Computed values

- amorphous Al67Si26B7 oxynitride with 48% N: r²SCAN with HSE06's shift (remark: a learned potential made the glass) calculated optical band gap Eg from the Tauc plot 4.798 eV, n at 633 nm 1.848
- amorphous Ge18Se49Te22S11: r²SCAN with HSE06's shift (remark: a learned potential made the glass; this method failed a lab check: Tauc gap, between like materials) calculated optical band gap Eg from the Tauc plot 1.224 eV
- a-Hf16.9Y11.6Si6.7O64.7: r²SCAN with HSE06's shift (remark: a learned potential made the glass) calculated optical band gap Eg from the Tauc plot 5.753 eV, n at 633 nm 1.952
- a-Si26.7Al5.1P2O66.2: r²SCAN with HSE06's shift (remark: a learned potential made the glass) calculated optical band gap Eg from the Tauc plot 7.315 eV, n at 633 nm 1.477